BaLa2O4 (space group Pnma) by r2SCAN+rVV10 -> ρ 6.45 g cm⁻³, decomposition energy (negative if stable) -12 meV atom⁻¹, cohesive energy per atom 6.65 eV/atom